BGaO2Te in C2, monoclinic by r²SCAN → magnetic moment 0.00 μB/atom
I-Cu2Se4W by r2SCAN+rVV10 → mass density 6.34 g/cc, atomisation energy per atom 4.29 eV per atom